Simulation summary

r2SCAN and HSE06 run on Pb4Cu(SO4)2(OH)6 (P-1) finished: high-frequency relative permittivity = 3.35, ε0 − ε∞ = 12.3, refractive index = 1.83, birefringence = 0.056, sub-bandgap reflectance = 0.086, electronic part of the polarisability (αel) = 34.7 Å³ per formula unit [experiment: refractive index 1.909 (chenite, single crystal, at 589 nm, middle principal value)]
r2SCAN+U and HSE06 run on NiAu2F8 (P21/c) finished: high-frequency relative permittivity = 2.73, ε0 − ε∞ = 1.36, refractive index = 1.65, birefringence = 0.210, sub-bandgap reflectance = 0.060, electronic part of the polarisability (αel) = 13.2 Å³ per formula unit
r2SCAN run on Sr2AlVO6 (Fm-3m) finished: high-frequency relative permittivity = 5.55, ε0 − ε∞ = 35.0, refractive index = 2.36, birefringence = 0.000, sub-bandgap reflectance = 0.163, electronic part of the polarisability (αel) = 15.7 Å³ per formula unit
r2SCAN and r2SCAN+rVV10 run on As2Se3 (arsenic triselenide) (P-3m1) finished: high-frequency relative permittivity = 24.8, ε0 − ε∞ = 405, refractive index = 4.98, birefringence = 2.061, sub-bandgap reflectance = 0.443, electronic part of the polarisability (αel) = 24.8 Å³ per formula unit [experiment: As2Se3 (amorphous): refractive index 2.8 (at 1550 nm, approximate value); As2Se3 (phase not stated): electronic permittivity 10.5 (along a, 300 K)]
r2SCAN run on LaBiO3 (Pnma) finished: high-frequency relative permittivity = 4.86, ε0 − ε∞ = 22.7, refractive index = 2.20, birefringence = 0.070, sub-bandgap reflectance = 0.141, electronic part of the polarisability (αel) = 11.6 Å³ per formula unit
r2SCAN run on Li2BaMg(PO4)2 (P-3) finished: high-frequency relative permittivity = 2.80, ε0 − ε∞ = 5.63, refractive index = 1.67, birefringence = 0.018, sub-bandgap reflectance = 0.063, electronic part of the polarisability (αel) = 13.9 Å³ per formula unit
HSE06 run on Gd3BiO7 (Cmcm) finished: high-frequency relative permittivity = 4.32, refractive index = 2.08, birefringence = 0.040, sub-bandgap reflectance = 0.123, electronic part of the polarisability (αel) = 19.8 Å³ per formula unit
r2SCAN run on CaAlO(BO3) (Ccc2) finished: high-frequency relative permittivity = 2.55, frequency of the lowest Γ-point optical mode = 83 cm^-1, highest zone-centre phonon wavenumber with the longitudinal-optical (LO) correction = 1389 cm^-1
r2SCAN run on RbLaMo2O8 (P4/nnc) finished: high-frequency relative permittivity = 3.46, ε0 − ε∞ = 6.47, refractive index = 1.86, birefringence = 0.010, sub-bandgap reflectance = 0.091, electronic part of the polarisability (αel) = 21.2 Å³ per formula unit
r2SCAN run on Y6MgSi2S14 (P3) finished: high-frequency relative permittivity = 6.39, ε0 − ε∞ = 9.39, refractive index = 2.53, birefringence = 0.014, sub-bandgap reflectance = 0.188, electronic part of the polarisability (αel) = 73.5 Å³ per formula unit
r2SCAN run on La2Zn2O5 (Pnma) finished: high-frequency relative permittivity = 4.43, ε0 − ε∞ = 20.0, refractive index = 2.11, birefringence = 0.030, sub-bandgap reflectance = 0.127, electronic part of the polarisability (αel) = 15.9 Å³ per formula unit
r2SCAN and r2SCAN+rVV10 run on tetragonal BiOI (P4/nmm) finished: high-frequency relative permittivity = 6.98, ε0 − ε∞ = 47.8, refractive index = 2.64, birefringence = 0.443, sub-bandgap reflectance = 0.203, electronic part of the polarisability (αel) = 11.7 Å³ per formula unit
HSE06 run on MnIn2F6 (P-1) finished: high-frequency relative permittivity = 3.01, refractive index = 1.73, birefringence = 0.199, sub-bandgap reflectance = 0.072, electronic part of the polarisability (αel) = 11.9 Å³ per formula unit
r2SCAN and HSE06 run on Lu3IrO7 (P2_1/m) (remark: has imaginary modes) finished: high-frequency relative permittivity = 5.20, refractive index = 2.28, birefringence = 0.146, sub-bandgap reflectance = 0.152, electronic part of the polarisability (αel) = 18.7 Å³ per formula unit, frequency of the highest polar LO mode = 788 cm^-1
HSE06 run on GdCrO3 (Pnma) finished: high-frequency relative permittivity = 4.75, refractive index = 2.18, birefringence = 0.028, sub-bandgap reflectance = 0.138, electronic part of the polarisability (αel) = 7.42 Å³ per formula unit
HSE06 run on ZnPdGaO4 (C2/m) finished: high-frequency relative permittivity = 5.36, refractive index = 2.32, birefringence = 0.154, sub-bandgap reflectance = 0.157, electronic part of the polarisability (αel) = 10.9 Å³ per formula unit